First-principles data

RbNa₂TaO₄ (space group No. 121)
functional: r2SCAN
calculated smallest direct gap including spin–orbit coupling (SOC): 4.72 eV

Sr6Bi2AsI3 (space group C2/m)
functional: r2SCAN+rVV10
calculated smallest direct gap including spin–orbit coupling (SOC): 1.29 eV

half-Heusler NbIrGe
functional: r2SCAN
calculated smallest direct gap including spin–orbit coupling (SOC): 1.39 eV

Tl₂GeF₆ (space group No. 164)
functional: r2SCAN
calculated smallest direct gap including spin–orbit coupling (SOC): 5.09 eV

CsLuZnTe₂Se (space group No. 63)
functional: r2SCAN+rVV10
calculated smallest direct gap including spin–orbit coupling (SOC): 1.54 eV

ordered Hg₀.₅Cd₀.₅Se (space group No. 31)
functional: r2SCAN+rVV10
calculated smallest direct gap including spin–orbit coupling (SOC): 0.07 eV

Pa₂PN₅ (space group No. 15)
functional: r2SCAN
calculated smallest direct gap including spin–orbit coupling (SOC): 1.89 eV

K2Pb5Cl12 (space group C2/m)
functional: r2SCAN+rVV10
calculated smallest direct gap including spin–orbit coupling (SOC): 2.87 eV

RbTaWO₆ (space group No. 74)
functional: r2SCAN
calculated smallest direct gap including spin–orbit coupling (SOC): 3.29 eV
measured: RbTaWO6 (Fd-3m): band gap 3.8 eV (powder)

AcMg₂VN₄ (space group No. 31)
functional: r2SCAN
calculated smallest direct gap including spin–orbit coupling (SOC): 2.72 eV